Computed values

| Formula | Symmetry | Functional | net spin moment [μB per atom] |
|---|---|---|---|
| ClGaSSi6 | P3m1 | vdW-DF-cx | 0.00 |
| PtSeO3 | C2/m | r2SCAN+rVV10 | 0.00 |
| CuPRa | P63/mmc | r2SCAN+rVV10 | 0.00 |
| α-O2Te | - | HSE06 | 0.00 |